{"compound": "trigonal thallium lead gallium fluoride (TlPbGaF6)", "space_group": "P3, #143", "method": "MS2", "conventional cell volume (Z = 1) [Å³]": 144.0}
{"compound": "monoclinic Cs-K-Au-Bi compound CsK2Au3Bi2", "space_group": "C2/m, #12", "method": "r2SCAN+rVV10", "conventional cell volume (Z = 4) [Å³]": 1084}
{"compound": "hexagonal BiFeTi3Sc3Sb", "space_group": "P-6, #174", "method": "DFT-r2SCAN", "conventional cell volume [Å³]": 185.0, "number of atoms in the cell": 9}
{"compound": "β-MgCl2", "method": "PET-OMat-S+D3(BJ) (machine-learned potential)", "conventional cell volume (3 atoms) [Å³]": 65.91}
{"compound": "orthorhombic ruthenium tantalum selenide (RuTa3Se8)", "space_group": "Imm2, #44", "method": "vdW-DF3-opt2", "conventional cell volume (Z = 2) [Å³]": 505.7}
{"compound": "tetragonal Al8As7Sb", "space_group": "P-4m2, #115", "method": "DFT-r2SCAN", "conventional cell volume [Å³]": 378.3, "number of formula units Z": 1, "volume per atom [Å³]": 23.64}
{"compound": "rock-salt YSb", "space_group": "Fm-3m, #225", "method": "HSEsol", "conventional cell volume [Å³]": 230.7, "number of atoms in the cell": 8}
{"compound": "triclinic Sn2ZnMgP3Sb", "space_group": "P1, #1", "method": "BEEF-vdW", "conventional cell volume [Å³]": 214.7, "number of formula units Z": 1}
{"compound": "SrSnO3", "space_group": "P4/mbm", "method": "rigid-ion Morse (force field)", "conventional cell volume [Å³]": 133.9, "number of formula units Z": 2}
{"compound": "hexagonal U-Ga compound UGa2", "space_group": "P6/mmm, #191", "method": "DFT (LDA)", "remark": "doubtful: the cell's symmetry or starting geometry may have kept it from a lower structure", "conventional cell volume (3 atoms) [Å³]": 52.21, "volume per atom [Å³]": 17.40}
{"compound": "NiCu5Al2", "space_group": "R-3m", "method": "BLYP", "conventional cell volume (hexagonal axes) [Å³]": 311.3, "number of formula units Z": 3, "volume per atom [Å³]": 12.97}
{"compound": "MgCdS2", "space_group": "Cmmm", "method": "r2SCAN+rVV10", "conventional cell volume [Å³]": 395.8, "number of formula units Z": 4, "volume per atom [Å³]": 24.74}
{"compound": "tetragonal strontium zirconium titanium oxide (Sr2ZrTiO6)", "space_group": "P4/mcc, #124", "method": "rigid-ion Morse (force field)", "conventional cell volume [Å³]": 263.0, "number of atoms in the cell": 20}
{"compound": "orthorhombic manganese rhodium phosphide (MnRhP)", "space_group": "Pnma, #62", "method": "DFT-PBEsol", "conventional cell volume (12 atoms) [Å³]": 152.5, "volume per atom [Å³]": 12.71}
{"compound": "Ga2Al2N3Sb", "space_group": "Amm2", "method": "DFT-PBEsol", "conventional cell volume (16 atoms) [Å³]": 247.7}
{"compound": "rhombohedral Al7Ge6Si3Te8", "space_group": "R3m, #160", "method": "optB86b-vdW", "conventional cell volume (hexagonal axes, Z = 3) [Å³]": 2012}
{"compound": "rhombohedral Cd2SeTe", "space_group": "R-3m, #166", "method": "PET-OMat-S (machine-learned potential)", "conventional cell volume (hexagonal axes) [Å³]": 315.2, "number of formula units Z": 3, "volume per atom [Å³]": 26.27}
{"compound": "chalcopyrite AlLiTe2", "method": "DFT-HSE06", "conventional cell volume [Å³]": 479.5, "number of atoms in the cell": 16}
{"compound": "rhombohedral potassium indium titanium chloride (K2InTiCl6)", "space_group": "R-3, #148", "method": "vdW-DF", "conventional cell volume (hexagonal axes, 30 atoms) [Å³]": 914.9}
{"compound": "In6Ga2BAl3Sb12", "space_group": "P1", "method": "MACE-MPA-0 (machine-learned potential)", "conventional cell volume (24 atoms) [Å³]": 764.7, "volume per atom [Å³]": 31.86}
{"compound": "WRuSi", "space_group": "F-43m", "method": "DFT-PBEsol", "conventional cell volume (Z = 4) [Å³]": 192.1}
{"compound": "tetragonal AgLaOSe", "space_group": "P4/nmm, #129", "method": "MACE-MPA-0 (machine-learned potential)", "conventional cell volume [Å³]": 161.1, "number of atoms in the cell": 8}
{"compound": "rhombohedral Ga4HgP4Te", "space_group": "R3m, #160", "method": "MS0", "conventional cell volume (hexagonal axes) [Å³]": 678.9, "number of formula units Z": 3, "volume per atom [Å³]": 22.63}
{"compound": "monoclinic lithium copper rhenium oxide (Li5Cu3Re8O32)", "space_group": "P2/m, #10", "method": "DFT-r2SCAN", "conventional cell volume [Å³]": 643.7, "number of atoms in the cell": 48}
{"compound": "hexagonal Ti-Zr compound TiZr8", "space_group": "P6/mmm, #191", "method": "DFT-r2SCAN", "conventional cell volume [Å³]": 201.3, "number of atoms in the cell": 9}
{"compound": "rhombohedral MoSiC2", "space_group": "R3m, #160", "method": "PET-OMat-S (machine-learned potential)", "conventional cell volume (hexagonal axes, Z = 3) [Å³]": 139.5}
{"compound": "Ta3V", "space_group": "Fm-3m", "method": "MACE-MPA-0 (machine-learned potential)", "conventional cell volume (Z = 4) [Å³]": 272.7}
{"compound": "trigonal Nb2Ti2La3Ba2O15", "space_group": "P-3c1, #165", "method": "r2SCAN+U", "conventional cell volume (Z = 2) [Å³]": 645.6}
{"compound": "hexagonal lanthanum palladium germanide (LaPd2Ge3)", "space_group": "P6/mmm, #191", "method": "PET-OMat-S (machine-learned potential)", "conventional cell volume (6 atoms) [Å³]": 116.2}
{"compound": "rhombohedral BiI3", "space_group": "R-3", "method": "r2SCAN+rVV10", "conventional cell volume (hexagonal axes) [Å³]": 1030, "number of formula units Z": 6, "volume per atom [Å³]": 42.92}
{"compound": "tetragonal manganese cobalt silver nitride (MnCo2AgN)", "space_group": "P4/mmm, #123", "method": "r2SCAN+rVV10", "conventional cell volume (Z = 1) [Å³]": 57.59}
{"compound": "monoclinic lithium cadmium arsenide (LiCd4As3)", "space_group": "Cm, #8", "method": "DFT-r2SCAN", "conventional cell volume (Z = 2) [Å³]": 383.5}